a-La-Al-O-N (cation ratio La:Al = 61:39, N/(N+O) = 0.49); r²SCAN+rVV10 (remark: a learned potential made the glass); S_vib(300 K) 2.66 k_B per atom; zero-point energy 64.2 meV/atom
IrO6Pb2Sr [P21/c]; r²SCAN; E_hull 51 meV/atom; cohesive energy (E_coh) 4.64 eV atom⁻¹; N(E_F) 0.04 per eV per atom; band-structure Sommerfeld coefficient γ_band 1.0 mJ/(mol K²); ρ 8.75 g cm⁻³; formation energy E_f calculated with spin–orbit coupling (SOC) -1.436 eV atom⁻¹
Mg3TaRh4 [R-3m]; PBEsol+DMFT; Sommerfeld constant 3.936 mJ/(mol K²)
Rh2Sb [Fm-3m]; r²SCAN; E_hull 1 meV/atom; cohesive energy (E_coh) 4.85 eV atom⁻¹; N(E_F) 0.40 per eV per atom; band-structure Sommerfeld coefficient γ_band 2.82 mJ/(mol K²); ρ 10.1 g cm⁻³; formation energy E_f calculated with spin–orbit coupling (SOC) -0.366 eV atom⁻¹
In2Ni3 [P-3m1]; PBEsol+DMFT; Sommerfeld constant 13.885 mJ/(mol K²)
1T-Ta2CS2 [P-3m1]; r²SCAN+rVV10; vibrational entropy S_vib at T = 50 K 9.0 J/(mol K); vibrational entropy S_vib at T = 100 K 32.5 J/(mol K); vibrational entropy S_vib at T = 200 K 80.0 J/(mol K); vibrational entropy S_vib at T = 298 K 117.5 J/(mol K); vibrational entropy S_vib at T = 600 K 195.5 J/(mol K); vibrational entropy S_vib at T = 1000 K 257.0 J/(mol K)
CdNa4P2 [R-3m]; r²SCAN+rVV10; vibrational entropy S_vib at T = 50 K 30.8 J/(mol K); vibrational entropy S_vib at T = 100 K 90.3 J/(mol K); vibrational entropy S_vib at T = 200 K 184.8 J/(mol K); vibrational entropy S_vib at T = 298 K 248.5 J/(mol K); vibrational entropy S_vib at T = 600 K 366.8 J/(mol K); vibrational entropy S_vib at T = 1000 K 455.0 J/(mol K)
CoIrScSn [F-43m], (110) surface plane, 6.7-Å-thick slab; PBEsol+DMFT; Sommerfeld constant 14.360 mJ/(mol K²)
AgF5Si [C2/c]; r²SCAN; vibrational entropy S_vib at T = 50 K 23.1 J/(mol K); vibrational entropy S_vib at T = 100 K 57.4 J/(mol K); vibrational entropy S_vib at T = 200 K 116.9 J/(mol K); vibrational entropy S_vib at T = 298 K 165.9 J/(mol K); vibrational entropy S_vib at T = 600 K 270.2 J/(mol K); vibrational entropy S_vib at T = 1000 K 354.9 J/(mol K)
Ag2NiSnTe4 [I-42m]; PBEsol+DMFT; Sommerfeld constant 19.344 mJ/(mol K²)
AgIrO6Te [P-31c]; r²SCAN; vibrational entropy S_vib at T = 50 K 20.7 J/(mol K); vibrational entropy S_vib at T = 100 K 58.5 J/(mol K); vibrational entropy S_vib at T = 200 K 132.3 J/(mol K); vibrational entropy S_vib at T = 298 K 194.4 J/(mol K); vibrational entropy S_vib at T = 600 K 329.4 J/(mol K); vibrational entropy S_vib at T = 1000 K 439.2 J/(mol K)
CoRhTi4 [P4/mmm]; r²SCAN; E_hull 13 meV/atom; cohesive energy (E_coh) 5.27 eV atom⁻¹; N(E_F) 0.60 per eV per atom; band-structure Sommerfeld coefficient γ_band 8.52 mJ/(mol K²); ρ 6.60 g cm⁻³
Ge6La2Mn6Sr [I4/mmm]; r²SCAN, harmonic; upper edge divided by lower edge of the lowest-frequency gap in the r2SCAN phonon spectrum (set to 1 without a gap) 1; ZPVE (r²SCAN) 28.8 meV/atom; r2SCAN phonon entropy S_ph(298 K) 522 J/(mol K)
BiScO3 [C2/c]; r²SCAN; isochoric molar heat capacity at 50 K 21.0 J/(mol K); isochoric molar heat capacity at 100 K 45.5 J/(mol K); isochoric molar heat capacity at 200 K 83.0 J/(mol K); isochoric molar heat capacity at 298 K 101.0 J/(mol K); isochoric molar heat capacity at 600 K 118.0 J/(mol K); isochoric molar heat capacity at 1000 K 122.0 J/(mol K)
LiNb3O8 [P21/c]; r²SCAN; vibrational entropy S_vib at T = 50 K 11 J/(mol K); vibrational entropy S_vib at T = 100 K 46 J/(mol K); vibrational entropy S_vib at T = 200 K 136 J/(mol K); vibrational entropy S_vib at T = 298 K 216 J/(mol K); vibrational entropy S_vib at T = 600 K 392 J/(mol K); vibrational entropy S_vib at T = 1000 K 538 J/(mol K)
B4NbW2 [Immm]; r²SCAN; E_hull 8 meV/atom; cohesive energy (E_coh) 7.27 eV atom⁻¹; N(E_F) 0.30 per eV per atom; band-structure Sommerfeld coefficient γ_band 5.04 mJ/(mol K²); ρ 12.14 g cm⁻³; formation energy E_f calculated with spin–orbit coupling (SOC) -0.518 eV atom⁻¹